formula, symmetry, functional, cohesive energy E_coh from diffusion quantum Monte Carlo [eV atom⁻¹]
K3P11, Pbcn, diffusion Monte Carlo on cohesion (with LDA's fixed nodes), 3.18